{"compound": "Cu2Ga3Al", "space_group": "P-4m2", "method": "r2SCAN meta-GGA", "permittivity at 633 nm (ε1)": 0.52, "permittivity at 633 nm (ε2)": 14}
{"compound": "orthorhombic Ti3Pd2Pt3", "space_group": "Immm, #71", "method": "r2SCAN meta-GGA", "permittivity at 633 nm (ε1)": 9.0, "permittivity at 633 nm (ε2)": 23}
{"compound": "tetragonal Sc3Cu2", "space_group": "P4/mbm, #127", "method": "r2SCAN meta-GGA", "permittivity at 633 nm (ε1)": -7.5, "permittivity at 633 nm (ε2)": 10}
{"compound": "cubic ZrCuZn2", "space_group": "F-43m, #216", "method": "r2SCAN meta-GGA", "permittivity at 633 nm (ε1)": -0.08, "permittivity at 633 nm (ε2)": 20}
{"compound": "orthorhombic Ba2Zn3", "space_group": "Immm, #71", "method": "r2SCAN meta-GGA", "permittivity at 633 nm (ε1)": -7.2, "permittivity at 633 nm (ε2)": 13}
{"compound": "tetragonal NdPtSi", "space_group": "I4_1md, #109", "method": "r2SCAN meta-GGA", "permittivity at 633 nm (ε1)": -4.0, "permittivity at 633 nm (ε2)": 13}
{"compound": "Sr2MgIn7", "space_group": "P-4m2", "method": "r2SCAN meta-GGA", "permittivity at 633 nm (ε1)": -3.2, "permittivity at 633 nm (ε2)": 29}
{"compound": "tetragonal Zr5NbRh4", "space_group": "P4/mmm, #123", "method": "r2SCAN meta-GGA", "permittivity at 633 nm (ε1)": -6.4, "permittivity at 633 nm (ε2)": 17}
{"compound": "hexagonal Zr2NiAs2", "space_group": "P6_3/mmc, #194", "method": "r2SCAN meta-GGA", "permittivity at 633 nm (ε1)": 0.50, "permittivity at 633 nm (ε2)": 23}
{"compound": "Hf2TaSn", "space_group": "P4/mmm", "method": "r2SCAN meta-GGA", "permittivity at 633 nm (ε1)": 4.6, "permittivity at 633 nm (ε2)": 19}
{"compound": "tetragonal Y2Au2Bi", "space_group": "P4/mbm, #127", "method": "r2SCAN+rVV10", "permittivity at 633 nm (ε1)": -6.7, "permittivity at 633 nm (ε2)": 21}
{"compound": "orthorhombic Ba3Al2Sn3", "space_group": "Cmcm, #63", "method": "r2SCAN meta-GGA", "permittivity at 633 nm (ε1)": 11, "permittivity at 633 nm (ε2)": 19}
{"compound": "hexagonal BaSrPt8B2", "space_group": "P6/mmm, #191", "method": "r2SCAN meta-GGA", "permittivity at 633 nm (ε1)": 0.59, "permittivity at 633 nm (ε2)": 20}
{"compound": "hexagonal ZrCr3Ge2", "space_group": "P6_3/mmc, #194", "method": "r2SCAN meta-GGA", "permittivity at 633 nm (ε1)": 4.8, "permittivity at 633 nm (ε2)": 26}
{"compound": "hexagonal PrCrGe3", "space_group": "P6_3/mmc, #194", "method": "r2SCAN meta-GGA", "permittivity at 633 nm (ε1)": 12, "permittivity at 633 nm (ε2)": 27}
{"compound": "orthorhombic LaIrGe2", "space_group": "Immm, #71", "method": "r2SCAN meta-GGA", "permittivity at 633 nm (ε1)": 5.9, "permittivity at 633 nm (ε2)": 14}